Calculated properties

Q: What does r2SCAN+rVV10 give for BiEr2Na3Te6 (space group C2/m)?
A: The formation energy is -1.24 eV/atom.

Q: What does AM05 give for Mg3Pt2Au (space group P4/mmm)?
A: The formation energy is -0.71 eV/atom.

Q: What does r2SCAN+U give for Br4FeMg (space group P-1)?
A: The bulk modulus is 15 GPa.

Task: estimate the HSE06+D3 result for C2MgN2Se2 (space group P21/c) (at 3 GPa).
Answer: computed smallest direct gap 3.840 eV